| Formula | Space group | Method | Result |
|---|---|---|---|
| Ta₅MoCo₄ | P4/mmm, No. 123 | SOGGA | unit-cell volume 142.2 Å³; number of atoms in the cell 10 |
| LiCo4GaO8 | P213 | r2SCAN+U | unit-cell volume 516.9 Å³; number of formula units Z 4 |